Simulation summary

crystal  symmetry  functional  result
Al1 Ti1  Pnma  DFT (r2SCAN)  unit cell volume 128.3 Å³; number of atoms in the cell 8; volume per atom 16.04 Å³
Sr3CdF8  Pm-3m  DFT-PBEsol  unit cell volume 182.8 Å³; number of atoms in the cell 12; volume per atom 15.23 Å³
Al1 As3 Ga1 In1  Cm  PET-OMat-S+D3(BJ) (machine-learned potential)  unit cell volume (Z = 2) 295.2 Å³; volume per atom 24.60 Å³
N4 Ta1 Zr3  Pmm2  DFT-PBEsol  unit cell volume (Z = 1) 91.13 Å³